Computed values

We ran r²SCAN+rVV10 on C<sub>10</sub>H<sub>12</sub>ClN<sub>3</sub>O (space group P-1) and found that its n(C 2p) per atom summed over filled states is 2.7, its occupied C 2p band center relative to the valence band maximum is -4.75 eV, its n(H 1s) per atom summed over filled states is 0.6, its occupied H 1s band center relative to the valence band maximum is -5.55 eV, its n(O 2p) per atom summed over filled states is 4.7 and its occupied O 2p band center relative to the valence band maximum is -2.79 eV.

When Mg2B2O5 (space group P-1) (at 300 K) is calculated with DFT (r2SCAN), the intragrain lattice thermal conductivity along a for a grain size of 100 nm is 9.3 W m⁻¹ K⁻¹, the lattice thermal conductivity along the b axis within a single 100 nm grain is 7.2 W m⁻¹ K⁻¹ and the κ<sub>L</sub> ∥ c (within one 100 nm grain) is 6.3 W m⁻¹ K⁻¹.

We ran DFT (r2SCAN) on Ti<sub>2</sub>Mn<sub>2</sub>CoIrGe<sub>2</sub> (space group P-4m2) and found that its electronic density of states at the Fermi level N(E<sub>F</sub>) is 0.022 per eV per atom.

When PtZnGe (space group P4/nmm) is calculated with DFT (r2SCAN), the main component V<sub>zz</sub> of the EFG tensor at Zn is 0.45 ×10²¹ V/m², the EFG asymmetry parameter η at the Zn site is 0.00, the unsigned quadrupole coupling constant (QCC) of Zn is 1.33 MHz, the highest NQR transition frequency for Zn is 0.399 MHz, the main component V<sub>zz</sub> of the EFG tensor at Ge is -1.91 ×10²¹ V/m² and the EFG asymmetry parameter η at the Ge site is 0.00.

When Cr<sub>8</sub>Co<sub>6</sub>PdPt (space group P2/m) is calculated with DFT (r2SCAN), the theoretical density is 9.031 g/cc, the average nearest-neighbor distance ⟨d<sub>NN</sub>⟩ is 2.441 Å, the unit-cell parameter a is 7.118 Å, the b lattice parameter is 4.109 Å, the cell parameter along the c axis is 7.139 Å and the conventional-cell β is 109.4 deg.

We ran DFT (PBEsol) on AuVF<sub>6</sub> (space group R-3) (under uniaxial strain of +1% in the [0001] direction) and found that its ΔE vs. the undeformed cell is 0.030 meV atom⁻¹ and its uniaxial tensile stress (negative in compression) is 0.119 GPa.

When MgZrSn (space group Pnma) is calculated with DFT (r2SCAN), the unsigned quadrupole coupling constant (QCC) of Zr is 5.46 MHz, the highest NQR transition frequency for Zr is 1.53 MHz, the main component V<sub>zz</sub> of the EFG tensor at Sn is 9.37 ×10²¹ V/m² and the EFG asymmetry parameter η at the Sn site is 0.27.

We ran DFT (r2SCAN) on Sc<sub>3</sub>Ga<sub>4</sub> (space group I4/mmm) and found that its Sc 3d contribution to N(E<sub>F</sub>) in states per eV per Sc atom is 0.96, its Ga 4s contribution to N(E<sub>F</sub>) in states per eV per Ga atom is 0.022 and its Ga 4p contribution to N(E<sub>F</sub>) in states per eV per Ga atom is 0.26.

We ran r²SCAN + spin-orbit coupling on holes in Ca<sub>2</sub>ZnP<sub>2</sub> (space group Cmc2<sub>1</sub>) and found that its Seebeck coefficient at 300 K and a carrier concentration of 1e+18 cm⁻³ is 440 μV K⁻¹, its Seebeck coefficient at 300 K and a carrier concentration of 1e+19 cm⁻³ is 251 μV K⁻¹, its Seebeck coefficient at 300 K and a carrier concentration of 1e+20 cm⁻³ is 113 μV K⁻¹ and its Seebeck coefficient at 300 K and a carrier concentration of 1e+21 cm⁻³ is 49 μV K⁻¹.

We ran hybrid DFT (HSE06) on BaP (space group C2/m) and found that its calculated E<sub>g</sub> is 0.4 eV.

We ran DFT (r2SCAN) on Y<sub>6</sub>Al<sub>3</sub>O (space group Cmc2<sub>1</sub>) and found that its average volume per atom is 26 A^3/atom.

We ran DFT (r2SCAN) on Nb<sub>5</sub>GaSb<sub>2</sub> (210) (space group I4/mcm) and found that its surface energy γ is 1.9 J/m^2.

When Sc<sub>2</sub>InS (space group R-3m) is calculated with hybrid DFT (HSE06) (remark: doubtful: it includes the strain energy of another functional's geometry), the E<sub>f</sub> is -1.3 eV atom⁻¹.

We ran HSE06 + spin-orbit coupling on holes in LiRhO<sub>2</sub> (space group Fd-3m) and found that its Seebeck coefficient at 600 K and a carrier concentration of 1e+18 cm⁻³ is 879 μV K⁻¹, its Seebeck coefficient at 600 K and a carrier concentration of 1e+19 cm⁻³ is 681 μV K⁻¹, its Seebeck coefficient at 600 K and a carrier concentration of 1e+20 cm⁻³ is 483 μV K⁻¹ and its Seebeck coefficient at 600 K and a carrier concentration of 1e+21 cm⁻³ is 287 μV K⁻¹.

When Na<sub>4</sub>Al<sub>3</sub>Si<sub>9</sub>O<sub>24</sub>Cl (space group P1) is calculated with DFT (r2SCAN), the ΔE<sub>hull</sub> is 10 meV atom⁻¹, the E<sub>coh</sub> is 6.05 eV atom⁻¹ and the theoretical density is 2.58 g/cc. Measurements on Na4Al3Si9O24Cl (marialite, I4/m) find a density of 2.56 g/cm³.

When TaNi3 (space group Pmmn) is calculated with DFT (r2SCAN), the mean E<sub>vac</sub> for a set of vacancies is 1.78 eV.